First-principles data

Ba2LaVO6 [Cmc21]
functional: DFT-HSE06
theoretical minimum direct energy gap: 4.36 eV